Simulation summary

DFT (PBEsol) gives tetragonal AgBiTa₂O₇ (P4/mmm, No. 123) a cell volume V of 158.8 Å³ and a number of atoms in the cell of 11.
DFT (r2SCAN) gives hexagonal TiTa₃B₈ (P6/mmm, No. 191) a cell volume V of 107.5 Å³, a number of atoms in the cell of 12 and a volume per atom of 8.960 Å³.
DFT (PBEsol) gives monoclinic Pt₃IrGe₂Si₂ (Pm, No. 6) a cell volume V of 122.2 Å³, a number of formula units Z of 1 and a volume per atom of 15.27 Å³.
PW91 gives VCd3 (I4/mmm) a cell volume V of 162.5 Å³ and a number of formula units Z of 2.
hybrid DFT (HSE06) gives rhombohedral MgTiCl₆ (R3̄, No. 148) a cell volume V (hexagonal axes, 24 atoms) of 556.1 Å³.
DFT (PBEsol) gives Sc31CrAg32 (Im-3m) a cell volume V (Z = 2) of 2464 Å³.
optB88-vdW gives monoclinic Ge₉Si₂C₅ (Pm, No. 6) a cell volume V (Z = 1) of 284.7 Å³ and a volume per atom of 17.80 Å³.
DFT (r2SCAN) gives orthorhombic MgPtSi (Pnma, No. 62) a cell volume V of 191.5 Å³ and a number of atoms in the cell of 12.